C6H4O2NBr in P-1 was studied in r2SCAN+rVV10, where its valence-band separation Ev1 − Ev2 equals 0.18 eV.
Within PBEsol, In3GaN3Sb in Pmm2 is found to have a density of states N(E) averaged over approximately EF ± 0.2 eV of 0.143 states/eV per atom, a Voigt–Reuss–Hill shear modulus of 35.77 GPa, a Hill-averaged Young's modulus of 95.18 GPa, a polycrystalline Poisson's ratio ν (Hill average) of 0.330, a polycrystalline P-wave velocity of 4.546 km s⁻¹ and a transverse wave speed cT in a polycrystalline solid of 2.288 km s⁻¹.
Within r2SCAN, LiTeF5 in Cc is found to have an E_form of -2.52 eV per atom.
Within HSE06, the Ti_Ta defect in Ta28.57O71.43 glass (site average) (remark: this method failed its lab check; a learned potential made the glass; the carrier often lies away from the defect) is found to have a (2-/3-) thermodynamic transition level above the valence band edge of 4.77 eV, a (2-/3-) thermodynamic transition level below the conduction band edge of 0.12 eV, a (1-/3-) thermodynamic transition level above the valence band edge of 4.69 eV and a (1-/3-) thermodynamic transition level below the conduction band edge of 0.20 eV.
Sr2Sc3InO8 in Cm (under biaxial strain of +2.25% in the (100) plane, other dimensions fixed) was studied in HSE06, where its computed Eg equals 4.78 eV.
C in place of Si at the interface of HfSi2(010) on Si(001) (1.69×10¹⁴ per cm²) was studied in HSE06 (remark: another sort of site lies lower; a lone dopant may differ; an idealized interface; the same calculation in r2SCAN failed its lab check), where its n-type SBH equals 0.40 eV and its SBH for holes equals 0.76 eV.
Y2MgRhO6 in R3 was studied in r2SCAN, where its me* in the ab plane equals 4.9 m0 and its conduction-band effective mass along c equals 9.2 m0.
BaSiI in I-4 was studied in r2SCAN, where its bulk modulus B0 equals 14 GPa.
Mobile electrons in K(HF)(H2PO4) in P2_1/c was studied in r2SCAN + spin-orbit coupling, where its peak thermoelectric power factor per relaxation time at 300 K equals 3.0 ×10¹⁰ W/(m K² s), its peak thermoelectric power factor per relaxation time at 600 K equals 8.5 ×10¹⁰ W/(m K² s) and its peak thermoelectric power factor per relaxation time at 900 K equals 16 ×10¹⁰ W/(m K² s).
Within Boltzmann equation in r2SCAN, PON in Cc is found to have a fraction of the phonon thermal conductivity carried by interband tunneling at 300 K (r2SCAN BTE) of 17.00 %, a κL,max/κL,min at 300 K (r2SCAN, BTE) of 1.92, a κ_lat along the lowest-conductivity axis (T = 300 K, r²SCAN) of 2.40 W/m-K, a mean relative phonon linewidth at 300 K (BTE, r2SCAN) of 3.50 % and a mean κ_lat at T = 300 K obtained by solving the phonon Boltzmann equation with r2SCAN force constants of 3.64 W/m-K.
Ca2Ni3As in R-3m (lattice parameters set to Ca2Rh3As values) was studied in r2SCAN, where its lowest zone-center optical phonon frequency (negative if imaginary) equals 53.27 cm⁻¹.
SrCa3 in P4/mmm was studied in r2SCAN, where its principal EFG component Vzz at the Sr site equals -1.20 ×10²¹ V/m², its EFG asymmetry parameter η at the Sr site equals 0.00, its absolute value of eQV_zz/h at the strontium nucleus equals 8.84 MHz and its highest-frequency Sr NQR line equals 1.47 MHz.